At the r²SCAN level, Ga2O12Se3 in R-3, no. 148 shows an energy above hull (E_hull) of 0.0 meV atom⁻¹, an E_coh of 3.82 eV atom⁻¹ and a ρ of 4.08 g/cm^3. In experiments on it, the density is 4.13 g/cm³ (rhombohedral, powder, X-ray density).
According to r²SCAN, Ir2TaZr in Pmma, no. 51 has a real part of the dielectric function at 633 nm of 8.0 and an imaginary dielectric function ε2(633 nm) of 25.
At the r²SCAN level, NiAs-type PtSb in P63/mmc, no. 194 shows an average net Bader charge per Pt atom of -0.70 e and an average net Bader charge per Sb atom of 0.70 e.
At the r²SCAN level, Ba2RhZn4 in I4/mmm, no. 139 shows a number of 5p electrons per barium atom in filled states of 6.0, a barycentre of the filled part of the Ba 5p band referenced to the Fermi energy of -14.35 eV, a number of 4d electrons per rhodium atom in filled states of 9.0, a barycentre of the filled part of the Rh 4d band referenced to the Fermi energy of -2.55 eV, a number of 3d electrons per zinc atom in filled states of 10 and a barycentre of the filled part of the Zn 3d band referenced to the Fermi energy of -7.22 eV.
At the r²SCAN level, Ba4Ir3O10 in Cmce, no. 64 shows an Im ε_inter at ħω = 0.5 eV of 6.6, an Im ε_inter at ħω = 0.75 eV of 5.7, an Im ε_inter at ħω = 1 eV of 12, an Im ε_inter at ħω = 1.25 eV of 11, an Im ε_inter at ħω = 1.5 eV of 4.3 and an Im ε_inter at ħω = 2 eV of 0.36.
At the DD-r2SCANH with spin-orbit coupling level, Ca2O8Sn3 in C2/m, no. 12 shows an offset of the lowest direct gap above the band gap computed with DD-r²SCANH of 0.28 eV.
According to r²SCAN, As4KN3O6 in P6/mmm, no. 191 has a C11 of 155 GPa, a C12 of 62.0 GPa, a C13 of 8.5 GPa, a C33 of 29.1 GPa and a C44 of 1.5 GPa.
According to r2SCAN+rVV10, Ag4Sb3Se8 in R-3m, no. 166 has a L* value of 67, a CIELAB a* (+ red, − green) of 0.00, a CIELAB b* of -6 and a CIELAB chroma C* of 6.
According to r2SCAN+rVV10, rutile-structured SiO2 (100) with an Ag (111) overlayer (remark: this method failed a lab check: a work of adhesion's change between two substrates) has an interfacial cleavage energy of 0.370 J m-2, an effective work of adhesion min(W_sep, 2γ_metal) of 0.374 J m-2 and a Young's contact angle of 134 °. In the lab, Ag on SiO2 shows a work of adhesion of 0.174 J/m² (1373 K, liquid metal, in He-5%H2, sessile drop).
According to r²SCAN, AlB3N4 in Amm2, no. 38 has an incompressibility of 314 GPa.
According to r²SCAN, Ag2AlO4Sc in P-3m1, no. 164 has a ∂Eg/∂p of 11.5 meV/GPa, a calculated volume deformation potential of the band gap aV of -1.68 eV, a calculated volume deformation potential of the minimum direct band gap of -3.80 eV and a B of 146 GPa.
According to HSE, orthorhombic GeS has a calculated bandgap of 1.61 eV. Experimentally, it has a band gap of 1.6 eV.
According to r²SCAN, H6K2O6Po in R-3, no. 148 has a number of 1s electrons per hydrogen atom in filled states of 0.3 and a centre of gravity of the occupied H 1s states with respect to the top of the valence band of -6.15 eV.
According to r2SCAN shifted to the HSE06 gap+SOC, BaBi4CaO8 in R3m, no. 160 has a calculated onset–gap separation (E_onset − E_gap) of 0.45 eV, a direct optical absorption onset E_onset at 10 μm⁻¹ of 2.98 eV, a direct-transition absorption coefficient α(589 nm) of 0.00 per μm and an ideal solar cell efficiency for a 0.5 μm thick absorber with direct absorption only of 13.7 %.
According to DFT-LDA, Cl on the S site (site 2 of 3) in ordered WS1.5Se0.5 in P1, no. 1 (1 in 18) has a calculated widest gap in the density of states around EF of 0.901 eV and a calculated HOMO-LUMO energy gap ΔEHL of 0.000 eV.
According to r2SCAN+rVV10, BH4P in Pmmn, no. 59 has a net magnetic moment μ of 0.00 μB/atom.
According to r²SCAN, CaMg2O6W in R3, no. 146 has an energy spacing of the two uppermost valence bands of 0.10 eV.
At the r2SCAN+rVV10 level, As4WZn3 in P-1, no. 2 shows a ρ of 7.67 g/cm^3, a signed distance to the hull of all other phases (positive above) of 102 meV atom⁻¹, an E_coh of 3.28 eV atom⁻¹ and a DOS(EF) of 0.17 per eV per atom.
At the r2SCAN+rVV10 level, C4H4ClN3 in P21/c, no. 14 shows an average net Bader charge per C atom of 0.76 e, an average net Bader charge per H atom of 0.29 e, an average net Bader charge per N atom of -1.31 e and an average net Bader charge per Cl atom of -0.26 e.
According to r²SCAN, Mg2Ni2PtZn5 in P4/mbm, no. 127 has a width of the hyperbolic region of 0.00 eV and an average imaginary part of the interband relative permittivity (800–2500 nm) of 39.
According to HSE, ordered Pd2Ge0.5Si0.5 in Pnma, no. 62 has a calculated bandgap of 0.00 eV.
According to PET-MAD-S 1.6 (machine-learned potential), AgAuSe4SiZn in I-4, no. 82 has a min. optical phonon freq. at Γ (imag. as negative) of -38.35 cm⁻¹.
At the r²SCAN level, AsCaNi in P63/mmc, no. 194 shows a magnon bandwidth of 169 meV.
At the HSE level, V on Mg's site in Mg2NbN3 in C2/c shows a (3+/2+) triple donor level above the valence band of 0.50 eV, a (3+/2+) triple donor level below the conduction band of 1.80 eV, a (2+/+) double donor level above the valence band of 1.16 eV and a (2+/+) double donor level below the conduction band of 1.14 eV.
At the r²SCAN level, GaIrMgPd in F-43m, no. 216 shows a mean atomic volume of 14.4 Å^3/atom.
According to DFT-LDA, In3Zr in I4/mmm, no. 139 (remark: without LO-TO splitting) has a highest phonon wavenumber at q = 0 (without LO–TO splitting) of 191 cm⁻¹.
At the r²SCAN level, RbV5Se8 in C2/m shows an average net Bader charge per Rb atom of 0.83 e, an average net Bader charge per V atom of 1.37 e and an average net Bader charge per Se atom of -0.96 e.
At the r2SCAN+U level, CoMn3O8 in R-3m shows a formation energy of -1.51 eV atom⁻¹.
According to r²SCAN, FeMoSi in F-43m, no. 216 has an Im ε_inter at ħω = 3 eV of 23 and an Im ε_inter at ħω = 5 eV of 11.
At the r²SCAN level, AgPd2Sc4Zn in R-3m, no. 166 shows a mean atomic volume of 18.5 Å^3/atom.
At the r²SCAN level, CdCu2S2Se2Sn in C2, no. 5 shows a formation energy of -0.49 eV atom⁻¹.
At the r²SCAN level, AlO4W in Cmmm, no. 65 shows a density of states N(E) averaged over approximately EF ± 0.4 eV of 0.168 states/eV per atom.